First-principles data

With DFT (r2SCAN), we obtain for K2WO4 (C2/m) a unit cell volume of 513.1 Å³ and a number of formula units Z of 4. Calculations on ScBr3 (R-3) with DFT-LDA yield a unit cell volume (hexagonal axes) of 668.2 Å³, a number of atoms in the cell of 24 and a volume per atom of 27.84 Å³. With DFT (PBE), we obtain for CeB3 (P4/mbm) a unit cell volume of 195.7 Å³ and a number of formula units Z of 4. Calculations on Sc2Ti6TaN11 (P-1) with DFT (r2SCAN) yield a unit cell volume of 215.4 Å³ and a number of atoms in the cell of 20.